At the PBEsol+DMFT level, Mg2Co3Ga [R-3m, #166] (+1% biaxial strain in the (0001) plane) shows an electronic heat capacity coefficient γ of 97.98 mJ/(mol K²).
According to PBEsol+DMFT, NbRhCo4 [F-43m, #216] has an electronic heat capacity coefficient γ of 66.30 mJ/(mol K²).
At the r²SCAN level, La5Au2Ga [I4/mcm, #140] shows an energy above hull of 35 meV/atom, a cohesive energy of 4.28 eV/atom, a states at Fermi level of 0.96 per eV per atom, an unenhanced Sommerfeld coefficient of 18.08 mJ/(mol K²), a density of 8.10 g/cm³ and a formation energy with spin-orbit coupling of -0.637 eV/atom.
At the r²SCAN level, AlZr4N2S [P-6m2, #187] shows an energy above hull of 81 meV/atom, a cohesive energy of 6.36 eV/atom, a states at Fermi level of 0.34 per eV per atom, an unenhanced Sommerfeld coefficient of 6.40 mJ/(mol K²) and a density of 5.98 g/cm³.
At the r²SCAN level, VMoNi [P4/nmm, #129] shows an energy above hull of 61 meV/atom, a cohesive energy of 5.10 eV/atom, a states at Fermi level of 0.70 per eV per atom, an unenhanced Sommerfeld coefficient of 4.98 mJ/(mol K²) and a density of 8.68 g/cm³.
According to r²SCAN, NiNb3S6 [P6322] has an energy above hull of 0.0 meV/atom, a cohesive energy of 5.36 eV/atom, a states at Fermi level of 0.37 per eV per atom, an unenhanced Sommerfeld coefficient of 8.6 mJ/(mol K²) and a density of 5.04 g/cm³. As measured, NiNb3S6 (P6322) has a density of 5.15 g/cm³ (X-ray).
According to PBEsol+DMFT, V2ZnN [P63/mmc] (on the lattice of Ti2ZnN) has an electronic heat capacity coefficient γ of 8.684 mJ/(mol K²).
According to PBEsol+DMFT, TiGaAl [P-6m2, #187] has an electronic heat capacity coefficient γ of 7.833 mJ/(mol K²).
According to PBEsol+DMFT, the (001) face of NbAu2 [I4/mmm, #139] (6.0 Å film) has an electronic heat capacity coefficient γ of 12.009 mJ/(mol K²).
At the r²SCAN level, ordered LiTa0.75Nb0.25O3 [R3, #146] shows an isochoric heat capacity (50 K) of 10.5 J/(mol K), an isochoric heat capacity (100 K) of 34.0 J/(mol K), an isochoric heat capacity (200 K) of 73.5 J/(mol K), an isochoric heat capacity (298 K) of 94.0 J/(mol K), an isochoric heat capacity (600 K) of 115.0 J/(mol K) and an isochoric heat capacity (1000 K) of 121.0 J/(mol K).
According to r²SCAN, Hf4InGaC2 [P-6m2] has an energy above hull of 21 meV/atom, a cohesive energy of 6.57 eV/atom, a states at Fermi level of 0.24 per eV per atom, an unenhanced Sommerfeld coefficient of 4.56 mJ/(mol K²), a density of 11.33 g/cm³ and a formation energy with spin-orbit coupling of -0.834 eV/atom.
According to r²SCAN, Li2Tm3Ge3 [Cmcm, #63] has an energy above hull of 86 meV/atom, a states at Fermi level of 0.22 per eV per atom, an unenhanced Sommerfeld coefficient of 4.24 mJ/(mol K²), a density of 7.66 g/cm³ and a net moment without 4f moments of 0.93 μB per formula unit.